Calculated properties

- Sc3GaO (space group P63/mmc): HSE12s unit cell volume 166.9 Å³, number of formula units Z 2
- Bi₂Ba₃O₈ (space group R3̄m): HSE06 unit cell volume (hexagonal axes, Z = 3) 727.7 Å³
- ScTiB4 (space group Immm): r²SCAN unit cell volume 110.9 Å³, number of formula units Z 2, volume per atom 9.240 Å³
- PdSi (space group P4/nmm): GGA-PBEsol unit cell volume (Z = 2) 55.93 Å³
- CaIrB (space group Cmce): r²SCAN cell volume 431.0 Å³, number of formula units Z 8
- Cd₈Se₇Te (space group C2/m): GGA-PBEsol unit cell volume 728.9 Å³, number of formula units Z 2
- C4H9NO4S (space group Pc): MACE-MPA-0+D3(BJ) (machine-learned potential) cell volume V 369.8 Å³, number of atoms in the cell 38
- Ag8Au(BC4N4)7(CN)4 (space group Cm): r²SCAN unit-cell volume 2949 Å³, number of atoms in the cell 160